According to r2SCAN, Hg10Zn6TcO17(OH) (#1) has a unit cell volume (Z = 1) of 539.3 Å³.
According to PBEsol, BaSrPt2P2 (P-3m1) has a unit cell volume of 135.6 Å³, a number of formula units Z of 1 and a volume per atom of 22.60 Å³.